r2SCAN+U run on TiO in P-62m finished: unit-cell volume = 62.88 Å³, number of atoms in the cell = 6, volume per atom = 10.48 Å³
LDA run on CaO₄W in P2/c, monoclinic finished: unit-cell volume = 144.0 Å³, number of atoms in the cell = 12
optB86b-vdW run on LaSnTe₇Y in Amm2, orthorhombic finished: unit-cell volume (Z = 2) = 632.4 Å³, volume per atom = 31.62 Å³
PET-MAD-S 1.6 (machine-learned potential) run on Ag₂Au₃In₅ in Pm, monoclinic finished: unit-cell volume = 217.3 Å³, number of formula units Z = 1
r2SCAN+rVV10 run on C₇H₆ClNO₅ in P2₁, monoclinic finished: unit-cell volume (40 atoms) = 391.2 Å³, volume per atom = 9.780 Å³
GGA-PBE run on O₄SiZr in I4̄m2, tetragonal finished: unit-cell volume = 141.2 Å³, number of formula units Z = 2
GGA-PBEsol run on FeRh₂Sn in Fm3̄m, cubic finished: unit-cell volume (Z = 4) = 234.9 Å³
EAM (force field) run on Co₂Ni₅Pd in R3m, rhombohedral finished: unit-cell volume (hexagonal axes, Z = 3) = 278.0 Å³, volume per atom = 11.58 Å³
PET-OMat-S (machine-learned potential) run on SnGe3Si9C in Cm finished: unit-cell volume = 562.0 Å³, number of atoms in the cell = 28
GGA-PBEsol run on GaPd₈Ru₂ in C2/m, monoclinic finished: unit-cell volume (Z = 2) = 313.3 Å³
HSE run on SSnTe₂Tl₂ in P3m1, trigonal finished: unit-cell volume = 183.1 Å³, number of formula units Z = 1
HSE run on antifluorite K2O in Fm-3m finished: unit-cell volume (12 atoms) = 261.1 Å³
r²SCAN run on AgAl₂BaZn in Imm2, orthorhombic finished: unit-cell volume (Z = 2) = 233.0 Å³
r2SCAN+U run on Fe2O3 in P-3m1 finished: unit-cell volume (Z = 8) = 432.4 Å³
r²SCAN run on CuFeGaTi in F4̄3m, cubic finished: unit-cell volume = 209.9 Å³, number of formula units Z = 4, volume per atom = 13.12 Å³
PET-MAD-S 1.6+D3(BJ) (machine-learned potential) run on AsCa₃I₂MgP in Pm, monoclinic finished: unit-cell volume (8 atoms) = 229.5 Å³
r2SCAN+rVV10 run on AlInNi₂Ta₂ in P4̄m2, tetragonal finished: unit-cell volume = 98.87 Å³, number of formula units Z = 1, volume per atom = 16.48 Å³
SevenNet-0 (machine-learned potential) run on AuCoSi₂ in Pmc2₁, orthorhombic finished: unit-cell volume = 114.4 Å³, number of atoms in the cell = 8
LDA run on AgCrSeTe in Cm, monoclinic finished: unit-cell volume = 173.0 Å³, number of formula units Z = 2, volume per atom = 21.62 Å³
r2SCANh run on O₄₈TeW₁₁Zn₁₂ in C2, monoclinic finished: unit-cell volume (Z = 2) = 1570 Å³, volume per atom = 10.90 Å³
GGA-PBEsol run on Al₃Cu in P4/mmm, tetragonal finished: unit-cell volume (Z = 1) = 59.03 Å³
GGA-PBE run on GeOTi₂ in Cmmm, orthorhombic finished: unit-cell volume (Z = 2) = 118.1 Å³
r2SCAN+U run on inverse spinel Fe₂NiO₄ in Imma, orthorhombic finished: unit-cell volume = 291.8 Å³, number of atoms in the cell = 28
PET-MAD-S 1.6 (machine-learned potential) run on Pb₆S₂SeTe₃ in C2/m, monoclinic finished: unit-cell volume = 751.2 Å³, number of atoms in the cell = 24, volume per atom = 31.30 Å³